NaEr(SO4)2 in P21/m; r2SCAN; effective mass of holes in the a direction 1.8 mₑ; effective hole mass along the ab-plane normal 30 mₑ
AlCs2LiSb2 in Ibam, No. 72; r2SCAN+rVV10; effective mass of holes in the a direction 0.74 mₑ; c-axis hole mass mh,c 1.2 mₑ; hole effective mass along the b axis 8.9 mₑ
F6KNaSn2 in R3, No. 146; r2SCAN; hole effective mass in the ab plane 5.4 mₑ; c-axis hole mass mh,c 6.8 mₑ
BaMo(PO4)2 in P-3; r2SCAN+U; hole effective mass in the ab plane 3.1 mₑ; c-axis hole mass mh,c 24 mₑ
CaCl6MnNa2 in R3, No. 146; r2SCAN+U+rVV10; hole effective mass in the ab plane 8.0 mₑ; c-axis hole mass mh,c 5.5 mₑ
AcKSe4Sr2 in P2/m, No. 10; r2SCAN+rVV10; mh* along [101] 0.79 mₑ; hole effective mass along the b axis 1.1 mₑ; hole effective mass along a direction 2° from [10−1] 2.1 mₑ
CCuFKO3 in Pmc21, No. 26; r2SCAN; hole effective mass along the b axis 1.3 mₑ; c-axis hole mass mh,c 2.5 mₑ; effective mass of holes in the a direction 2.9 mₑ
MgSe3Zn2 in Cc, No. 9; r2SCAN; hole effective mass at 4° from the c* axis 0.71 mₑ; hole effective mass along the b axis 0.93 mₑ; effective hole mass along a direction 4° from the a axis 0.95 mₑ